{"formula": "cubic Co7In", "sg": "Fm-3m", "xc": "LDA", "unit cell volume (Z = 4) [Å³]": 353.6, "volume per atom [Å³]": 11.05}
{"formula": "tetragonal Cd4CoCu3", "sg": "P4/mmm", "xc": "r2SCAN", "remark": "doubtful", "unit cell volume [Å³]": 125.5, "number of formula units Z": 1}
{"formula": "tetragonal Zn9Li", "sg": "P4/mmm", "xc": "HSE06", "unit cell volume (10 atoms) [Å³]": 152.2}
{"formula": "tetragonal ZnCdO2", "sg": "P4/mmm", "xc": "PBEsol+U", "unit cell volume [Å³]": 45.09, "number of formula units Z": 1}
{"formula": "orthorhombic RbMg3CdP3", "sg": "Pmm2", "xc": "PET-OMat-S (machine-learned potential)", "unit cell volume (Z = 1) [Å³]": 199.3, "volume per atom [Å³]": 24.91}
{"formula": "rhombohedral CdLaAg2", "sg": "R-3m", "xc": "LDA", "unit cell volume (hexagonal axes, Z = 3) [Å³]": 264.6}
{"formula": "cubic SmScIr4", "sg": "F-43m", "xc": "PBEsol", "unit cell volume (24 atoms) [Å³]": 411.6}
{"formula": "trigonal Ca2SrO3", "sg": "P-3m1", "xc": "PET-OMAD-S (machine-learned potential)", "unit cell volume [Å³]": 87.53, "number of formula units Z": 1}
{"formula": "orthorhombic Zr2TiPt2NiGe3", "sg": "Imm2", "xc": "r2SCAN", "unit cell volume (Z = 2) [Å³]": 324.4, "volume per atom [Å³]": 18.02}
{"formula": "rhombohedral NiPd2Pt3Sb6", "sg": "R-3", "xc": "MACE-MPA-0 (machine-learned potential)", "unit cell volume (hexagonal axes, Z = 3) [Å³]": 746.9}
{"formula": "trigonal In3AsSb2", "sg": "P3m1", "xc": "PBEsol", "unit cell volume [Å³]": 389.5, "number of atoms in the cell": 12, "volume per atom [Å³]": 32.46}
{"formula": "trigonal Ge3P4", "sg": "P31c", "xc": "PET-MAD-S 1.6 (machine-learned potential)", "unit cell volume [Å³]": 623.8, "number of atoms in the cell": 28}
{"formula": "FeCoPtNi", "sg": "Pmm2", "xc": "EAM (force field)", "unit cell volume [Å³]": 46.69, "number of atoms in the cell": 4}
{"formula": "orthorhombic TaIr2Ge2", "sg": "Pnnm", "xc": "r2SCAN", "unit cell volume (Z = 4) [Å³]": 313.6}
{"formula": "MgAgAl", "sg": "Pnma", "xc": "r2SCAN", "unit cell volume [Å³]": 218.9, "number of atoms in the cell": 12}
{"formula": "tetragonal Zr3O4Te2", "sg": "P4/nmm", "xc": "r2SCAN+rVV10", "unit cell volume [Å³]": 303.5, "number of formula units Z": 2}
{"formula": "tetragonal MgPb2S2Se", "sg": "I4/mmm", "xc": "r2SCAN", "unit cell volume [Å³]": 298.7, "number of formula units Z": 2}
{"formula": "orthorhombic HgMgSe2", "sg": "Pmc2_1", "xc": "PBEsol", "unit cell volume [Å³]": 219.6, "number of formula units Z": 2}
{"formula": "monoclinic Ti4TaMo", "sg": "C2/m", "xc": "r2SCAN", "unit cell volume (Z = 2) [Å³]": 202.3}
{"formula": "1T-titanium(IV) selenide", "xc": "optB88-vdW", "unit cell volume [Å³]": 66.42, "number of atoms in the cell": 3, "volume per atom [Å³]": 22.14}
{"formula": "PbSnPAs", "sg": "R3m", "xc": "PBE+D3(BJ)", "unit cell volume (hexagonal axes, 12 atoms) [Å³]": 388.7}
{"formula": "rock-salt ScN", "sg": "Fm-3m", "xc": "PBEsol", "unit cell volume (Z = 4) [Å³]": 89.05}
{"formula": "orthorhombic Ca2MgTe3", "sg": "Cmcm", "xc": "r2SCAN", "unit cell volume (Z = 4) [Å³]": 890.6}
{"formula": "monoclinic Ba3SrCu2Si4O14", "sg": "Cm", "xc": "r2SCAN0", "unit cell volume (48 atoms) [Å³]": 705.8}
{"formula": "triclinic C15H17N3O3S", "sg": "P-1", "xc": "r2SCAN+rVV10", "unit cell volume (78 atoms) [Å³]": 705.9}
{"formula": "Mg5Tl", "sg": "Cm", "xc": "r2SCAN", "unit cell volume (36 atoms) [Å³]": 838.1}
{"formula": "Al2PAs", "sg": "P-4m2", "xc": "MACE-MPA-0 (machine-learned potential)", "unit cell volume [Å³]": 87.77, "number of formula units Z": 1}
{"formula": "LaCuSbS", "sg": "R-3m", "xc": "r2SCAN", "unit cell volume (hexagonal axes, 24 atoms) [Å³]": 608.8}
{"formula": "rhombohedral Sr2AgO2Cl", "sg": "R-3m", "xc": "r2SCAN", "unit cell volume (hexagonal axes, Z = 3) [Å³]": 398.9}
{"formula": "triclinic AgInZrTe4", "sg": "P1", "xc": "r2SCAN+rVV10", "unit cell volume (Z = 7) [Å³]": 1582}
{"formula": "orthorhombic Cd4STe2Se", "sg": "Pmm2", "xc": "Stillinger-Weber (force field)", "unit cell volume [Å³]": 239.4, "number of formula units Z": 1, "volume per atom [Å³]": 29.92}
{"formula": "CaZnOSe", "sg": "P63mc", "xc": "r2SCAN", "unit cell volume [Å³]": 149.6, "number of atoms in the cell": 8}